Computed values

Task: estimate the r2SCAN+D3(BJ) result for SrBi2O4 (C2/m).
Answer: lowest zone-centre optic mode frequency (negative when imaginary) 35.17 cm^-1

Task: estimate the r²SCAN result for RhPtAu2 (P4mm).
Answer: bulk modulus B 192 GPa